First-principles data

r²SCAN+rVV10 gives ordered Y₂BiAs₀.₅P₀.₅ (P2/m) a ρλ figure of merit along the worst transport axis of 67.2 ×10⁻¹⁶ Ω m².
DFT-r2SCAN gives Y₃ZnS₂ (yttrium zinc sulfide) (Immm) a ρλ figure of merit along the worst transport axis of 26.5 ×10⁻¹⁶ Ω m².